[HSE] PtPdIn in C2/m, +1.8% shear strain between [010] and [001]: calculated band gap = 0.00 eV
[r²SCAN+rVV10] SrY3Te3I2 in P3m1: least plasma energy over polarisations = 0.17 eV, ratio of the second-greatest to the greatest of the three principal plasma energies = 1, share of sunlight that a flat surface absorbs = 54 %, transmittance of daylight through a film 200 nm thick = 8 %, plasmonic quality −ε1/ε2 at 555 nm = 0.00, reflectance at 555 nm = 8 %
[r²SCAN] Pb2InAuCa4 in R-3m, No. 166: mean Bader basin volume (Ca) = 15.2 Å³, mean Bader basin volume (Au) = 37.8 Å³, mean Bader basin volume (In) = 36.5 Å³, mean Bader basin volume (Pb) = 43.9 Å³
[r²SCAN] Sc3Te in Pnma: resistivity times mean free path along worst axis = 163 ×10⁻¹⁶ Ω m²